Within r²SCAN, MnN (P6_3/mmc) is found to have a density of 6.20 g/cm³, an E_hull (compound itself excluded from the hull) of 126 meV per atom, a cohesive energy of 4.47 eV/atom and a Fermi-level density of states of 0.38 per eV per atom.
Mg2Pt6C (Fm-3m) was studied in r²SCAN, where its density equals 15.60 g/cm³, its average nearest-neighbor distance equals 2.234 Å, its a equals 8.063 Å and its d_avg (Pt site to first-shell neighbours) equals 2.058 Å.
ScVWO7 (P2_13) was studied in r²SCAN, where its density equals 3.58 g/cm³, its E_hull (compound itself excluded from the hull) equals 33 meV per atom and its cohesive energy equals 6.43 eV/atom.
Within r²SCAN, TaRh5Ga4 (P4/mmm) is found to have a density of 11.63 g/cm³, an E_hull (compound itself excluded from the hull) of 16 meV per atom, a cohesive energy of 5.36 eV/atom and a Fermi-level density of states of 0.33 per eV per atom.
Within r²SCAN, Ag3Al (Fm-3m) is found to have a density of 8.71 g/cm³, an E_hull (compound itself excluded from the hull) of 51 meV per atom, a cohesive energy of 3.06 eV/atom and a Fermi-level density of states of 0.25 per eV per atom. When Ag3Al (Mn type (cP20), P4332) is measured, the density is 8.7 g/cm³.
amorphous Zn42Sn31Ga22In5 oxide was studied in r2SCAN+rVV10 (remark: a learned potential made the glass), where its density equals 6.05 g/cm³.
Within r2SCAN+rVV10, HfTa2O7 (Pna2_1) is found to have a density of 9.68 g/cm³, an E_hull (compound itself excluded from the hull) of 64 meV per atom and a cohesive energy of 7.62 eV/atom.
Sr8As5I (I-4) was studied in r2SCAN+rVV10, where its density equals 4.62 g/cm³, its E_hull (compound itself excluded from the hull) equals -9 meV per atom and its cohesive energy equals 3.77 eV/atom.
Within r2SCAN+rVV10, amorphous Si45Se30As25 (remark: a learned potential made the glass) is found to have a density of 3.55 g/cm³.
ZnBe3Te4 (P-4m2) was studied in r²SCAN, where its density equals 5.20 g/cm³, its E_hull (compound itself excluded from the hull) equals 15 meV per atom and its cohesive energy equals 3.22 eV/atom.
SrZnGe2 (P21/m) was studied in r2SCAN+rVV10, where its density equals 5.73 g/cm³, its E_hull (compound itself excluded from the hull) equals 23 meV per atom, its cohesive energy equals 3.41 eV/atom and its Fermi-level density of states equals 0.12 per eV per atom.
Within r²SCAN, Hf4C2S (R-3m) is found to have a density of 11.7 g/cm³.
Cs2Si2Te5 (P2_13) was studied in r2SCAN+rVV10, where its density equals 4.21 g/cm³, its E_hull (compound itself excluded from the hull) equals 33 meV per atom and its cohesive energy equals 3.22 eV/atom.
ordered SnS0.5Se0.5Te (P3m1) was studied in rVV10, where its density equals 5.788 g/cm³, its average nearest-neighbor distance equals 2.849 Å, its a equals 4.023 Å, its lattice parameter c equals 12.36 Å and its d_avg (Sn site to first-shell neighbours) equals 2.852 Å.
Within r2SCAN+rVV10, Tm2GeTe (R-3m) is found to have a density of 8.59 g/cm³, an E_hull (compound itself excluded from the hull) of -34 meV per atom and a Fermi-level density of states of 0.11 per eV per atom.
Within r²SCAN, Ba21OSe6S8F12 (P-31m) is found to have a density of 4.71 g/cm³, an E_hull (compound itself excluded from the hull) of 31 meV per atom and a cohesive energy of 5.04 eV/atom.